Formula & Space group & Theory & Result \\
\hline
hexagonal Au2Ba & P6/mmm & GGA-PBEsol & electrical resistivity at 300 K 18.9 μΩ-cm \\
orthorhombic AuCa & Pnma & GGA-PBE & theoretical density 7.64 g/cc; energy relative to competing phases -41 meV per atom; atomisation energy per atom 3.29 eV per atom; total density of states (TDOS) at E_F 0.52 per eV per atom \\